Computed values

* Ta3CuAl2C (space group Fd-3m): r2SCAN convex hull distance ΔE_hull 0.0 meV per atom, cohesive energy 6.61 eV atom⁻¹, N(EF) 0.33 per eV per atom, bare Sommerfeld coefficient 5.39 mJ/(mol K²), density 11.3 g/cm^3, spin-orbit-corrected formation energy per atom -0.536 eV atom⁻¹
* Pd6Cu5Sb (space group Cmmm, orthorhombic): r2SCAN convex hull distance ΔE_hull 0.0 meV per atom, cohesive energy 4.11 eV atom⁻¹, N(EF) 0.30 per eV per atom, bare Sommerfeld coefficient 8.4 mJ/(mol K²), density 10.7 g/cm^3, spin-orbit-corrected formation energy per atom -0.221 eV atom⁻¹
* Ca2LaGaO (space group P4/mmm, tetragonal): r2SCAN convex hull distance ΔE_hull 57 meV per atom, cohesive energy 4.30 eV atom⁻¹, N(EF) 0.16 per eV per atom, bare Sommerfeld coefficient 1.85 mJ/(mol K²), density 4.41 g/cm^3
* TaCuGe (space group Pnma, orthorhombic): r2SCAN convex hull distance ΔE_hull 35 meV per atom, cohesive energy 5.45 eV atom⁻¹, N(EF) 0.07 per eV per atom, bare Sommerfeld coefficient 0.54 mJ/(mol K²), density 12.05 g/cm^3, spin-orbit-corrected formation energy per atom -0.212 eV atom⁻¹
* TiPd6In5 (space group Cmmm): r2SCAN convex hull distance ΔE_hull 8 meV per atom, cohesive energy 4.02 eV atom⁻¹, N(EF) 0.40 per eV per atom, bare Sommerfeld coefficient 11.3 mJ/(mol K²), density 10.18 g/cm^3
* SrMg2Cu2 (space group I4/mmm): r2SCAN convex hull distance ΔE_hull 66 meV per atom, cohesive energy 2.65 eV atom⁻¹, N(EF) 0.52 per eV per atom, bare Sommerfeld coefficient 6.15 mJ/(mol K²), density 3.97 g/cm^3
* Rh2In2Ga (space group Immm, orthorhombic): r2SCAN convex hull distance ΔE_hull 40 meV per atom, cohesive energy 4.22 eV atom⁻¹, N(EF) 0.37 per eV per atom, bare Sommerfeld coefficient 4.35 mJ/(mol K²), density 9.55 g/cm^3
* K3CeZr2Se6 (space group C2/m, monoclinic): r²SCAN+rVV10 convex hull distance ΔE_hull 42 meV per atom, cohesive energy 4.64 eV atom⁻¹, N(EF) 0.32 per eV per atom, bare Sommerfeld coefficient 9.0 mJ/(mol K²), density 4.66 g/cm^3
* CaAuIn4 (space group Pmma, orthorhombic): r2SCAN convex hull distance ΔE_hull 94 meV per atom, cohesive energy 2.88 eV atom⁻¹, N(EF) 0.39 per eV per atom, bare Sommerfeld coefficient 5.46 mJ/(mol K²), density 7.66 g/cm^3, spin-orbit-corrected formation energy per atom -0.366 eV atom⁻¹
* Sc3VC4 (space group Immm): r2SCAN convex hull distance ΔE_hull 54 meV per atom, N(EF) 0.33 per eV per atom, bare Sommerfeld coefficient 6.16 mJ/(mol K²), density 4.16 g/cm^3
* CoPt (space group P4/nmm, tetragonal): r2SCAN convex hull distance ΔE_hull 68 meV per atom, cohesive energy 5.27 eV atom⁻¹, N(EF) 0.84 per eV per atom, bare Sommerfeld coefficient 3.94 mJ/(mol K²), density 15.98 g/cm^3, spin-orbit-corrected formation energy per atom -0.059 eV atom⁻¹; vs experimental value: CoPt (P4/mmm): density 15.5 g/cm³, formation enthalpy -26.8 kJ/mol (ordered)
* Ti4ZnC2 (space group Cmcm): r2SCAN convex hull distance ΔE_hull 41 meV per atom, cohesive energy 5.74 eV atom⁻¹, N(EF) 0.47 per eV per atom, bare Sommerfeld coefficient 7.77 mJ/(mol K²), density 5.15 g/cm^3
* La3Pd2Zn2Si4 (space group Immm): r2SCAN convex hull distance ΔE_hull 22 meV per atom, cohesive energy 4.61 eV atom⁻¹, N(EF) 0.41 per eV per atom, bare Sommerfeld coefficient 10.6 mJ/(mol K²), density 6.39 g/cm^3
* Y3RuSe (space group P2_1/m, monoclinic): r²SCAN+rVV10 convex hull distance ΔE_hull 107 meV per atom, cohesive energy 5.39 eV atom⁻¹, N(EF) 0.67 per eV per atom, bare Sommerfeld coefficient 7.90 mJ/(mol K²), density 5.71 g/cm^3
* BaCu2BS4 (space group I-42m, tetragonal): r2SCAN convex hull distance ΔE_hull 85 meV per atom, cohesive energy 4.35 eV atom⁻¹, N(EF) 0.44 per eV per atom, bare Sommerfeld coefficient 8.32 mJ/(mol K²), density 4.47 g/cm^3
* ZrCuGeAs (space group P4/nmm, tetragonal): r2SCAN convex hull distance ΔE_hull 2 meV per atom, cohesive energy 4.75 eV atom⁻¹, N(EF) 0.14 per eV per atom, bare Sommerfeld coefficient 1.28 mJ/(mol K²), density 7.54 g/cm^3
* RhIr2O6 (space group P321, trigonal): r2SCAN convex hull distance ΔE_hull 93 meV per atom, cohesive energy 4.96 eV atom⁻¹, N(EF) 0.48 per eV per atom, bare Sommerfeld coefficient 10.17 mJ/(mol K²), density 10.38 g/cm^3, spin-orbit-corrected formation energy per atom -0.905 eV atom⁻¹
* PaCoAl (space group P-62m, hexagonal): r2SCAN convex hull distance ΔE_hull 0.0 meV per atom, cohesive energy 5.35 eV atom⁻¹, N(EF) 0.57 per eV per atom, bare Sommerfeld coefficient 4.02 mJ/(mol K²), density 10.26 g/cm^3, spin-orbit-corrected formation energy per atom -0.490 eV atom⁻¹
* Zr8Co2Pd (space group C2/m, monoclinic): r2SCAN convex hull distance ΔE_hull 84 meV per atom, cohesive energy 5.54 eV atom⁻¹, N(EF) 0.82 per eV per atom, bare Sommerfeld coefficient 21.2 mJ/(mol K²), density 7.18 g/cm^3
* Zr6PtSn (space group Pm-3, cubic): r2SCAN convex hull distance ΔE_hull 22 meV per atom, cohesive energy 5.89 eV atom⁻¹, N(EF) 1.08 per eV per atom, bare Sommerfeld coefficient 20.40 mJ/(mol K²), density 8.47 g/cm^3, spin-orbit-corrected formation energy per atom -0.508 eV atom⁻¹
* ScFeGe2 (space group Pbam, orthorhombic): r2SCAN convex hull distance ΔE_hull 9 meV per atom, cohesive energy 4.59 eV atom⁻¹, N(EF) 0.44 per eV per atom, bare Sommerfeld coefficient 4.12 mJ/(mol K²), density 6.50 g/cm^3
* Fe7Ga3 (space group C2/m, monoclinic): r2SCAN convex hull distance ΔE_hull 18 meV per atom, cohesive energy 4.22 eV atom⁻¹, N(EF) 0.42 per eV per atom, bare Sommerfeld coefficient 9.8 mJ/(mol K²), density 8.06 g/cm^3
* FeCo3 (space group P4/mmm, tetragonal): r2SCAN convex hull distance ΔE_hull 110 meV per atom, cohesive energy 4.71 eV atom⁻¹, N(EF) 0.62 per eV per atom, bare Sommerfeld coefficient 5.84 mJ/(mol K²), density 8.71 g/cm^3
* Y3NiCu3 (space group C2/m): r2SCAN convex hull distance ΔE_hull 19 meV per atom, cohesive energy 4.36 eV atom⁻¹, N(EF) 0.60 per eV per atom, bare Sommerfeld coefficient 10.01 mJ/(mol K²), density 6.19 g/cm^3